Calculated properties

| Crystal | Symmetry | Method | Electronic density of states near the Fermi level (within about 0.4 eV) [states/eV per atom] |
|---|---|---|---|
| delta-MoN | P63mc | DFT-LDA | 0.409 |